We ran DFT (PBE) on B1 TeY and found that its unit cell volume (Z = 4) is 234.6 Å³.
When CaGe4Ir4Sr (Cmmm) is calculated with r2SCAN meta-GGA, the cell volume is 368.9 Å³ and the number of formula units Z is 2.
When O2Os (P4_2/mnm) is calculated with r2SCAN meta-GGA, the unit-cell volume is 63.65 Å³ and the number of atoms in the cell is 6.
When InScSe3Zn (P2_1/m) is calculated with r2SCAN meta-GGA, the conventional cell volume (12 atoms) is 311.0 Å³.
We ran r2SCAN meta-GGA on Ti3Sb (Cmme) and found that its unit cell volume (16 atoms) is 287.4 Å³ and its volume per atom is 17.96 Å³.
We ran TM on YZn2Zr (Fm-3m) and found that its cell volume is 317.7 Å³ and its number of formula units Z is 4.
We ran r²SCAN+rVV10 on GeIn2PbTe2 (Cm) and found that its unit cell volume is 413.1 Å³ and its number of formula units Z is 2.
We ran SevenNet-0 (machine-learned potential) on ordered W0.5Mo0.5Co3 (P-6m2) and found that its volume of the conventional unit cell (8 atoms) is 92.63 Å³.
We ran DFT (PBE) on Al2Mg3Pd3 (Pmm2) and found that its unit cell volume is 131.9 Å³, its number of atoms in the cell is 8 and its volume per atom is 16.49 Å³.
When InGa2AlP4 (Amm2) is calculated with DFT (PBEsol), the unit cell volume is 343.2 Å³ and the number of formula units Z is 2.
We ran DFT (PBEsol) on GaSi2 (P-3m1) and found that its cell volume V is 46.52 Å³, its number of atoms in the cell is 3 and its volume per atom is 15.51 Å³.
When Mg31O32Zn (P4/mmm) is calculated with r2SCAN meta-GGA, the conventional cell volume (64 atoms) is 595.8 Å³.
We ran GFN1-xTB (tight binding) on Ge3Si11 (Imm2) and found that its volume of the unit cell (28 atoms) is 628.6 Å³.
We ran PET-OMAD-S (machine-learned potential) on Nb2AsP (Pmm2) and found that its conventional cell volume (8 atoms) is 131.2 Å³.
When Cu2RuY8 (C2/m) is calculated with r2SCAN meta-GGA, the unit cell volume is 567.5 Å³ and the number of atoms in the cell is 22.
We ran MS-PBEl on Ge2Mo3SiTi3 (P-62m) and found that its volume of the conventional unit cell is 138.4 Å³ and its number of formula units Z is 1.